Task: estimate the r2SCAN+rVV10 result for VB2(10-11) on a TaN(10-11) (P-6m2) substrate.
Answer: work of separation 5.80 J/m², shortest distance across 2.31 Å and contact potential 0.459 eV

Q: What does r2SCAN+rVV10 give for Nb2O5(100) on a Xe(111) substrate?
A: The work of separation is 0.177 J/m², the shortest distance across is 3.42 Å and the interface dipole is 0.0555 eV.

Q: What does r2SCAN+rVV10 give for Fd-3m SrPd2(110) on F-43m GaN(110) (remark: this method failed a lab check: work of separation)?
A: The work of separation is 2.09 J/m².

Q: What does r2SCAN+rVV10 give for Fm-3m Al(110) on Pbam PbZrO3(100), fit 4 (remark: this method failed a lab check: work of separation)?
A: The work of separation is 0.791 J/m².

Q: What does r2SCAN+rVV10 give for Pnma Co2Si(101) on Cmcm AgCuS(110) (remark: this method failed a lab check: work of separation)?
A: The work of separation is 2.10 J/m².

Task: estimate the r2SCAN+rVV10 result for a Na(110)/Sc2O3(110) (bixbyite type) stack (remark: this method failed a lab check: a work of adhesion's change between two substrates).
Answer: work of separation 0.66 J/m², work of adhesion (at most twice the metal's surface energy) 0.53 J/m² and contact angle 0 degrees

Task: estimate the r2SCAN+rVV10 result for LiZnN(110) on a SrN6(011) substrate.
Answer: work of separation 0.54 J/m², shortest distance across 2.02 Å and interface dipole -0.19 eV

Task: estimate the r2SCAN+rVV10 result for Fm-3m KI(110) on I-42d CuInSe2(110).
Answer: work of separation 0.27 J/m², shortest distance across 2.96 Å and interface dipole -1.29 eV

Task: estimate the r2SCAN+rVV10 result for CuAl2(110) on a WS2(0001) substrate (remark: this method failed a lab check: work of separation).
Answer: work of separation 0.46 J/m²

Task: estimate the r2SCAN+rVV10 result for Pd(100) on an Al6Ge5(11-20) substrate (remark: this method failed a lab check: work of separation).
Answer: work of separation 4.68 J/m²

Task: estimate the r2SCAN+rVV10 result for AlInP2(100) [zincblende (110)] on a SrMg2N2(0001) substrate.
Answer: work of separation 0.928 J/m², shortest distance across 1.84 Å and interface dipole 1.75 eV

Task: estimate the r2SCAN+rVV10 result for Ta2N(0001) on a Sc2O2S(0001) substrate (remark: this method failed a lab check: work of separation).
Answer: work of separation 2.03 J/m²

Task: estimate the r2SCAN+rVV10 result for Fm-3m ScSe(100) on Pm-3m HfRu(111).
Answer: work of separation 2.85 J/m², shortest distance across 2.44 Å and contact potential -1.16 eV

Q: What does r2SCAN+rVV10 give for PbF2(110) on a MnF2(100) substrate?
A: The work of separation is 0.554 J/m², the shortest distance across is 2.07 Å and the interface dipole is -1.45 eV.

Q: What does r2SCAN+rVV10 give for CoAsS(010) on a GaP(110) substrate, lattice match 2?
A: The work of separation is 0.834 J/m², the shortest distance across is 2.19 Å and the interface dipole is 0.0711 eV.

Q: What does r2SCAN+rVV10 give for an Al(001)/HfO2(100) (polar orthorhombic hafnia structure) stack (remark: this method failed its lab check)?
A: The work of separation is 1.12 J/m², the work of adhesion (at most twice the metal's surface energy) is 1.12 J/m² and the contact angle is 94 degrees.